Within PW91, galena (PbS) in Fm-3m is found to have a unit cell volume (Z = 4) of 215.8 Å³.
rhombohedral F1 H3 N1 in No. 166 was studied in r2SCAN+D3, where its unit cell volume (hexagonal axes) equals 236.4 Å³ and its number of atoms in the cell equals 30.
monoclinic Ge1 Si3 in No. 11 was studied in GFN1-xTB (tight binding), where its unit cell volume equals 180.2 Å³, its number of formula units Z equals 2 and its volume per atom equals 22.52 Å³.
trigonal Cl6 K1 Na1 Pu1 in No. 163 was studied in r2SCAN+rVV10, where its unit cell volume (Z = 2) equals 546.7 Å³.
trigonal C6 Hf3 Nb1 Ta2 in No. 164 was studied in rSCAN, where its unit cell volume (Z = 1) equals 140.3 Å³.
Within PET-OMAD-S (machine-learned potential), Ru2AgCu4 in R3m is found to have a unit cell volume (hexagonal axes, 21 atoms) of 270.0 Å³.
monoclinic Pa1 S6 Tl3 Y2 in No. 12 was studied in r2SCAN+rVV10, where its unit cell volume (Z = 2) equals 643.4 Å³ and its volume per atom equals 26.81 Å³.
Cs3Rb3Cl3IBr2 in Cmm2 was studied in DFT (PBEsol), where its unit cell volume (24 atoms) equals 841.4 Å³.
monoclinic Sb2 Se6 Tl3 Y1 in No. 12 was studied in r2SCAN+rVV10, where its unit cell volume equals 681.4 Å³ and its number of formula units Z equals 2.
Within PET-OMat-S (machine-learned potential), tetragonal Cd1 Pb6 Te7 in No. 139 is found to have a unit cell volume (28 atoms) of 968.8 Å³.
Within PET-OMat-S (machine-learned potential), tetragonal Bi1 Br5 Cl1 Cs2 In1 in No. 107 is found to have a unit cell volume (20 atoms) of 846.6 Å³ and a volume per atom of 42.33 Å³.
Hf6TaNbC8 in C2/m was studied in DFT (PBEsol), where its unit cell volume equals 381.8 Å³ and its number of formula units Z equals 2.